Calculated properties

1. RbCu2(SO4)2(OH)·H2O (Cm): r2SCAN+U mean spins with what they induce (Cu) 1 μB
2. KBaRhO3 (C2/m): r2SCAN mean spins with what they induce (Rh) 2 μB
3. AgF6MgZn (C2/c): r2SCAN mean spins with what they induce (Ag) 1 μB
4. FeO3Ti (Cmcm): r2SCAN+U mean spins with what they induce (Fe) 4 μB
5. AlCrLa2S6 (P2_1/c): r2SCAN mean spins with what they induce (Cr) 3 μB
6. AgF6MgSr (P4_2nm): r2SCAN mean spins with what they induce (Ag) 1 μB
7. FrGdHgS3 (Cmcm): r2SCAN+rVV10 mean spins with what they induce (Gd) 7 μB
8. WF5 (C2/c): r2SCAN+U+rVV10 mean spins with what they induce (W) 1 μB
9. NaCoFeF6 (P-31c): r2SCAN+U mean spins with what they induce (Co) 3 μB, mean spins with what they induce (Fe) 5 μB
10. perovskite GdInO3: r2SCAN mean spins with what they induce (Gd) 7 μB
11. Cr2F8MoNa (C2/m): r2SCAN+U mean spins with what they induce (Cr) 4 μB, mean spins with what they induce (Mo) 3 μB
12. CoO4Sb2 (P4_2/m): r2SCAN+U mean spins with what they induce (Co) 3 μB
13. Cl6NiSn (P-31c): r2SCAN+U+rVV10 mean spins with what they induce (Ni) 2 μB
14. CdF6SnV (P-31c): r2SCAN+U mean spins with what they induce (V) 3 μB
15. Mn2O6Sr (P-31m): r2SCAN mean spins with what they induce (Mn) 1.99 μB
16. MnIn(BF4)F2 (C2): r2SCAN+U mean spins with what they induce (Mn) 5 μB